Simulation summary

SnTe4Zr (space group Cmc21) by r2SCAN+rVV10 and r2SCAN -> maximum thickness-shear electromechanical coupling coefficient k² 3.6 %, max. e31,f (clamped film) 0.21 C/m², energy-harvesting figure of merit FOM_max 0.41 GPa